Computed values

DFT (LDA) gives α-quartz SiO2 a unit cell volume of 109.9 Å³ and a number of formula units Z of 3.